crystal; symmetry; theory; result
Rb₃Bi₂PaO₉; P3̄m1, no. 164; r2SCAN; "conduction-band effective mass parallel to the ab plane 0.15 m0; electron m* (∥ c) 0.82 m0"
ErHBrCl; P3̄m1, no. 164; r²SCAN+rVV10; "conduction-band effective mass parallel to the ab plane 1.4 m0; electron m* (∥ c) 1.3 m0"
C₆H₈O₄; P1̄, no. 2; r²SCAN+rVV10; "effective electron mass along a direction 11° from [010] 2.1 m0; electron effective mass at 19° from the normal to the bc plane 5.6 m0"
CaLaAsSe; R3m, no. 160; r²SCAN+rVV10; "conduction-band effective mass parallel to the ab plane 0.37 m0; electron m* (∥ c) 0.35 m0"